DFT results

According to r2SCAN+rVV10, BaLa2Se4 (I-42d, #122) (at 300 K) has a frequency below which phonons contribute 50% of κ_L in 100 nm grains of 49 cm^-1 and a frequency below which phonons contribute 90% of κ_L in 100 nm grains of 131 cm^-1.
At the r2SCAN meta-GGA level, Ta2VGa2 (P4/mbm, #127) shows a ⟨ε_2^inter⟩ (800–2500 nm) of 35.